DFT results

We ran DFT-PBE on HoCrB3C (Pbam, No. 55) and found that its unit cell volume is 224.6 Å³ and its number of formula units Z is 4. We ran DFT-PBEsol on Hg2TeSe (P-4m2, No. 115) and found that its unit cell volume is 126.8 Å³ and its number of formula units Z is 1. When Zr8Co2CuNi (P422, No. 89) is calculated with DFT-PBEsol, the unit cell volume is 213.1 Å³ and the number of atoms in the cell is 12. When Zn4S2SeTe (P1) is calculated with DFT-PBE, the unit cell volume is 185.3 Å³ and the number of formula units Z is 1. When SnGe2Te4 (C2/m, No. 12) is calculated with r2SCAN+rVV10, the unit cell volume is 415.2 Å³ and the number of atoms in the cell is 14. We ran r2SCAN+D3(BJ)-ATM on gallium niobate (C2/m, No. 12) and found that its unit cell volume (24 atoms) is 297.3 Å³. We ran r2SCANh on LiSiSe2 (P-1, No. 2) and found that its unit cell volume is 364.2 Å³, its number of atoms in the cell is 16 and its volume per atom is 22.76 Å³. We ran r2SCAN+rVV10 on Na4In2H (Pmmn, No. 59) and found that its unit cell volume (Z = 2) is 344.4 Å³ and its volume per atom is 24.60 Å³. When Sr2BiTaO6 (P4/mmm, No. 123) is calculated with DFT-PBE, the unit cell volume (Z = 1) is 156.6 Å³ and the volume per atom is 15.66 Å³. When Ca3Cu8Ag (R3m, No. 160) is calculated with DFT-r2SCAN, the unit cell volume (hexagonal axes) is 576.0 Å³ and the number of atoms in the cell is 36. We ran HSEsol on V5RuGe2 (P-4m2) and found that its unit cell volume is 101.4 Å³, its number of formula units Z is 1 and its volume per atom is 12.68 Å³. We ran DFT-r2SCAN on BaAs2B2O7 (R32, No. 155) and found that its unit cell volume (hexagonal axes) is 461.9 Å³ and its number of atoms in the cell is 36.